First-principles data

Q: What does r2SCAN meta-GGA give for spinel Sn3N4 (Fd-3m)?
A: The optical dielectric constant is 7.25, the ionic contribution to the dielectric constant is 8.18, the refractive index n is 2.69, the linear birefringence is 0.000, the below-gap reflectance is 0.210 and the electronic polarizability αe is 14.9 Å³ per formula unit.

Q: What does HSE06 hybrid DFT give for Sr2Cr3O8 (P-1)?
A: The optical dielectric constant is 4.78, the refractive index n is 2.19, the linear birefringence is 0.460, the below-gap reflectance is 0.139 and the electronic polarizability αe is 21.9 Å³ per formula unit.

Task: estimate the r2SCAN meta-GGA result for AlVO4 (Cmcm, no. 63).
Answer: optical dielectric constant 3.85, ionic contribution to the dielectric constant 5.28, refractive index n 1.96, linear birefringence 0.088, below-gap reflectance 0.106 and electronic polarizability αe 7.51 Å³ per formula unit

Task: estimate the r2SCAN meta-GGA result for AgCuAl2O4 (P-6m2).
Answer: optical dielectric constant 5.30, ionic contribution to the dielectric constant 4.29, refractive index n 2.30, linear birefringence 0.216, below-gap reflectance 0.155 and electronic polarizability αe 11.8 Å³ per formula unit

Q: What does HSE06 hybrid DFT give for SmBS3 (Pna2_1, no. 33)?
A: The optical dielectric constant is 5.91, the refractive index n is 2.43, the linear birefringence is 0.088, the below-gap reflectance is 0.174 and the electronic polarizability αe is 14.7 Å³ per formula unit.

Q: What does HSE06 hybrid DFT give for MgZnSnF6 (P312, no. 149)?
A: The optical dielectric constant is 2.54, the refractive index n is 1.59, the linear birefringence is 0.012, the below-gap reflectance is 0.052 and the electronic polarizability αe is 10.0 Å³ per formula unit.

Task: estimate the r2SCAN meta-GGA result for CuGaTi2O6 (C2/m, no. 12).
Answer: optical dielectric constant 4.97, lowest zone-center optical phonon frequency 86 cm^-1, max. Gamma-point phonon frequency (incl. LO/TO splitting) 772 cm^-1, lowest IR-active phonon frequency 111 cm^-1 and static birefringence Δn(0) 3.90

Q: What does r2SCAN meta-GGA give for Ca2VO3(AsO4) (Cm, no. 8)?
A: The optical dielectric constant is 3.16, the ionic contribution to the dielectric constant is 5.12, the refractive index n is 1.78, the linear birefringence is 0.052, the below-gap reflectance is 0.078 and the electronic polarizability αe is 16.0 Å³ per formula unit.

Q: What does HSE06 hybrid DFT give for La2NCl3 (Ibam)?
A: The optical dielectric constant is 3.93, the refractive index n is 1.98, the linear birefringence is 0.094, the below-gap reflectance is 0.109 and the electronic polarizability αe is 17.5 Å³ per formula unit.

Q: What does r2SCAN meta-GGA give for Cs2LiY(BH4)6 (Fm-3, no. 202)?
A: The optical dielectric constant is 2.82, the ionic contribution to the dielectric constant is 8.22, the refractive index n is 1.68, the linear birefringence is 0.000, the below-gap reflectance is 0.064 and the electronic polarizability αe is 30.8 Å³ per formula unit.

Q: What does HSE06 hybrid DFT give for SrO (P63/mmc)?
A: The optical dielectric constant is 3.39, the refractive index n is 1.84, the linear birefringence is 0.010, the below-gap reflectance is 0.088 and the electronic polarizability αe is 3.62 Å³ per formula unit.
Experimentally, SrO (NaCl type, Fm-3m) has an electronic permittivity of 3.31. Experimentally, SrO (rock-salt, Fm-3m) has a refractive index of 1.87 (at 589 nm).

Task: estimate the r2SCAN meta-GGA result for BiInF6 (R-3, no. 148).
Answer: optical dielectric constant 2.49, ionic contribution to the dielectric constant 5.87, refractive index n 1.58, linear birefringence 0.031, below-gap reflectance 0.050 and electronic polarizability αe 10.7 Å³ per formula unit